Simulation summary

crystal	space group	functional	result
SnSi$_{4}$	Imma	PET-MAD-S 1.6 (machine-learned potential)	volume of the unit cell 455.3 Å³; number of formula units Z 4
MgB$_{2}$SnO$_{6}$	R$\bar{3}$	PBE	volume of the unit cell (hexagonal axes, 30 atoms) 296.8 Å³
La2Pd4Al3Si	P-4m2	HISS	cell volume V (10 atoms) 193.1 Å³
MnAlSi	C2/c	r2SCAN	unit cell volume (Z = 4) 142.4 Å³
NaCaBe2(BO3)2F	Cc	r2SCAN	unit cell volume (Z = 4) 524.2 Å³
FeAu5	Cmmm	EAM (force field)	cell volume (12 atoms) 191.7 Å³
InNaSe	P4/mmm	SevenNet-l3i5 (machine-learned potential)	conventional cell volume 99.29 Å³; number of atoms in the cell 3
LaPS$_{4}$	P2$_{1}$/m	r2SCAN+rVV10	cell volume (Z = 2) 301.0 Å³; volume per atom 25.08 Å³